ZrNbC2 in R-3m, interstitial S by r²SCAN (remark: with one C atom pushed out of its site) => ΔV on adding one S atom 23.5 Å^3